{"formula": "orthorhombic V6Si5(010) deposited on cubic sodium chloride (100)", "xc": "r2SCAN+rVV10", "shortest film–substrate distance [angstrom]": 2.54, "interface dipole potential step ΔV [eV]": 1.31}
{"formula": "AgCaO12P3Ti", "sg": "R3c, #161", "xc": "DFT (r2SCAN)", "separation of the two highest valence bands in the VBM spin channel [eV]": 0.00}
{"formula": "Mg9Si5", "sg": "P63/m, #176", "case": "Au_Mg center (4-fold site), substitution level 1/18", "xc": "r2SCAN+SOC", "remark": "doubtful: it includes the strain energy of another functional's geometry", "ΔE_sub [eV]": -0.1}
{"formula": "Mg2Te3O8", "sg": "C2/c", "xc": "DFT (r2SCAN)", "remark": "without LO-TO splitting", "top zone-centre optical mode [1/cm]": 785}
{"formula": "Cr4WZr", "sg": "Pmma, #51", "xc": "PET-OMat-S (machine-learned potential)", "formation energy per atom [eV atom⁻¹]": 0.0}
{"formula": "Bi2Mg2Sr", "sg": "P-3m1, #164", "xc": "r2SCAN+rVV10", "mean phonon frequency ⟨ω⟩ for Sr atoms [1/cm]": 98, "mean phonon frequency ⟨ω⟩ for Mg atoms [1/cm]": 203, "mean phonon frequency ⟨ω⟩ for Bi atoms [1/cm]": 75}
{"formula": "B2GeTa5", "sg": "I4/mcm, #140", "case": "(110) slab, B termination above Ta4B2", "xc": "DFT (r2SCAN)", "work function Φ [eV]": 4.8}
{"formula": "F6Fr2KNi", "sg": "I4/mmm, #139", "xc": "r2SCAN+U", "Ni magnetic moment [μB]": 0.91}
{"formula": "GeHInSr", "sg": "P3m1, #156", "case": "keeping the SrInSnH lattice", "xc": "r2SCAN+rVV10", "calculated lowest direct bandgap [eV]": 0.330}
{"formula": "LaAuGa", "sg": "Pnma", "xc": "DFT (r2SCAN)", "cell volume per atom [Å³/atom]": 23}
{"formula": "B2Ca3Ir7", "sg": "R-3m, #166", "xc": "DFT (r2SCAN)", "CIE 1976 lightness": 86, "a* value": -1, "b* (CIELAB color)": 6, "CIELAB chroma": 6}
{"formula": "SrRuZnGa2", "sg": "P4/mmm", "xc": "DFT (r2SCAN)", "ε′(633 nm)": 13, "dielectric loss factor ε″ at 633 nm wavelength": 8.7}
{"formula": "Ga2Ge4Ir4Sr", "sg": "I-42m, #121", "xc": "DFT (r2SCAN)", "calculated energy gap [eV]": 0.1}
{"formula": "V2GaS4", "sg": "I41/amd", "case": "-1% uniaxial strain along [110]", "xc": "PET-OMat-S (machine-learned potential)", "cell volume per atom [Å³/atom]": 19}
{"formula": "Zr26Ni27Sn27", "sg": "F-43m", "xc": "DFT (r2SCAN)", "remark": "the magnetic order is undecided", "site magnetic moment (max.) [μB]": 0.25, "μ_0M_s [T]": 0.00, "modulus of the electron spin polarization P(EF) [%]": 0.00, "ferromagnetic stabilization energy relative to the lowest competing magnetic order [meV per magnetic atom]": -3}
{"formula": "O8Pd3Sr2", "sg": "R-3m, #166", "xc": "hybrid DFT (HSE06)", "cell volume per atom [Å³/atom]": 14}
{"formula": "In2BiTe", "sg": "Cmcm", "xc": "r2SCAN+rVV10", "formation energy per atom [eV atom⁻¹]": -0.2}
{"formula": "Ra3Ta2VO9", "sg": "P-3m1", "xc": "r2SCAN+U shifted to the HSE06 gap", "calculated E_onset − Eg [eV]": 0.34, "photon energy hν at the 10 per micron onset of direct absorption [eV]": 2.80, "direct contribution to the absorption coefficient at 589 nm [per μm]": 0.00, "ideal solar cell efficiency for a 0.5 μm thick absorber with direct absorption only [%]": 8.5}
{"formula": "In2NiSn4Sr2", "sg": "I4/mmm, #139", "xc": "DFT (r2SCAN)", "remark": "metallic, and in good metals electrons carry most of the heat", "B/G ratio": 3.25, "longitudinal speed of sound [km/s]": 3.31, "transverse sound velocity [km/s]": 1.55, "Debye velocity [km/s]": 1.74, "characteristic Debye temperature Θ [K]": 175, "minimum phonon thermal conductivity [W/(m·K)]": 0.40}
{"formula": "CaILuO6", "sg": "P-31c, #163", "xc": "r2SCAN + spin-orbit coupling", "hole-band spin splitting [meV]": 0.00, "α (VB spin splitting) [eV Å]": 0.00, "conduction-band spin splitting [meV]": 0.00, "conduction band spin splitting parameter αc [eV Å]": 0.00}
{"formula": "Cu2NiTa", "sg": "Pmmn, #59", "xc": "DFT (r2SCAN)", "Ni NQCC (absolute value) [MHz]": 10.4, "Ni NQR frequency ν_NQR (highest line) [MHz]": 5.57, "zz component of the Cu electric-field-gradient tensor in its principal axis system [×10²¹ V/m²]": 1.85, "Cu quadrupolar asymmetry parameter ηQ": 0.27, "Cu NQCC (absolute value) [MHz]": 9.82, "Cu NQR frequency ν_NQR (highest line) [MHz]": 4.97}
{"formula": "CsCl-type TlY", "case": "NM calculation", "xc": "DFT (r2SCAN)", "theoretical density [g cm⁻³]": 8.98, "electronic density of states at the Fermi level N(EF) [per eV per atom]": 0.698}
{"formula": "Nb4NiP", "sg": "P4/mcc", "case": "(001) surface, ending in NiP over 4 Nb", "xc": "DFT (r2SCAN)", "work function Φ [eV]": 4.4}
{"formula": "FePoZr", "sg": "F-43m, #216", "case": "temperature: 300", "xc": "DFT (r2SCAN)", "lattice thermal conductivity along the most conductive direction at 300 K (BTE, r2SCAN) [W/(m·K)]": 16.61, "isotope-pure κph at T = 300 K, averaged over directions (BTE, r2SCAN) [W/(m·K)]": 16.94, "four-phonon (4ph) share of scattering among the phonons responsible for heat transport at 300 K from the Peierls–Boltzmann equation in r2SCAN [%]": 3.3, "Λ at κ_cum/κL = 0.5 (r2SCAN phonon BTE, 300 K) [nm]": 45.8, "r2SCAN phonon thermal conductivity in the a direction at 300 K from Boltzmann transport theory [W/(m·K)]": 16.61, "lattice thermal conductivity along the b axis at 300 K (BTE, r2SCAN) [W/(m·K)]": 16.61}